First-principles data

Ho<sub>5</sub>Si<sub>2</sub>B<sub>8</sub> (space group P4/mbm) by r²SCAN → unit cell volume (Z = 2) 415.5 Å³
Ru<sub>3</sub>Mn<sub>3</sub>NaP<sub>4</sub> (space group P-6m2) by GGA-PBE → conventional cell volume 148.3 Å³, number of formula units Z 1
CdGeTe (space group P3m1) by rVV10 → unit cell volume (3 atoms) 84.86 Å³
As4Cd8Cs4K3RbSb4 (space group #1) by GGA-PBEsol → unit cell volume 761.3 Å³, number of formula units Z 1
GaCuAsCl (space group I2<sub>1</sub>2<sub>1</sub>2<sub>1</sub>) by DFT-LDA → conventional cell volume 334.5 Å³, number of formula units Z 4, volume per atom 20.91 Å³
CuHg2GaTe3S (space group Cm) by PET-OMat-S (machine-learned potential) → cell volume V (16 atoms) 475.8 Å³, volume per atom 29.74 Å³
Bi<sub>4</sub>As<sub>2</sub>Se<sub>3</sub> (space group P-3m1) by r²SCAN → volume of the unit cell 259.9 Å³, number of formula units Z 1
SnPtEu (space group Pnma) by r²SCAN → unit cell volume (Z = 4) 280.1 Å³, volume per atom 23.34 Å³
Ta2WMo (space group Fm-3m) by LDA+SOC → unit-cell volume 258.0 Å³, number of formula units Z 4
InB<sub>2</sub>NAsP (space group Pm) by r²SCAN → volume of the unit cell (12 atoms) 165.9 Å³
La2Pd6Sn (space group P-3m1) by GGA-PBEsol → unit-cell volume (9 atoms) 174.8 Å³
ScBN<sub>2</sub> (space group Pmn2<sub>1</sub>) by MACE-MPA-0+D3(BJ) (machine-learned potential) → volume of the conventional unit cell (8 atoms) 70.13 Å³
B2 PuSb by DFT-LDA → unit cell volume (Z = 1) 48.67 Å³
vacancy-ordered double perovskite PdRb<sub>2</sub>Br<sub>6</sub> (space group Fm-3m) by MACE-MPA-0+D3(BJ) (machine-learned potential) → volume of the conventional unit cell 1117 Å³, number of atoms in the cell 36
IrGe (space group Pnma) by SCAN → cell volume V (Z = 4) 122.7 Å³
Ir<sub>4</sub>RhY<sub>5</sub> (space group P4/mmm) by r²SCAN → unit cell volume (10 atoms) 199.5 Å³
Ga<sub>3</sub>InBSb<sub>5</sub> (space group R3m) by r²SCAN → unit-cell volume (hexagonal axes, 30 atoms) 838.1 Å³, volume per atom 27.94 Å³
W<sub>2</sub>Si<sub>2</sub>O<sub>7</sub> (space group C2/m) by HSE → volume of the conventional unit cell (22 atoms) 252.6 Å³, volume per atom 11.48 Å³
ScCuO (space group P4/nmm) by r²SCAN → unit-cell volume (Z = 2) 75.72 Å³
Ni<sub>5</sub>Hf<sub>2</sub>N (space group P2<sub>1</sub>/m) by r²SCAN → unit-cell volume (64 atoms) 771.2 Å³, volume per atom 12.05 Å³
CoZrAs<sub>2</sub> (space group P4/nmm) by r²SCAN → volume of the unit cell 130.2 Å³, number of atoms in the cell 8
CuPd<sub>2</sub>Sr<sub>2</sub> (space group Immm) by r²SCAN → unit cell volume 231.3 Å³, number of formula units Z 2, volume per atom 23.13 Å³
TiIrO4 (space group P21/c) by r²SCAN → unit-cell volume 756.7 Å³, number of atoms in the cell 72, volume per atom 10.51 Å³
Co<sub>3</sub>Ta<sub>3</sub>Ge<sub>2</sub>Si (space group P-6) by SevenNet-0 (machine-learned potential) → volume of the conventional unit cell (Z = 1) 125.8 Å³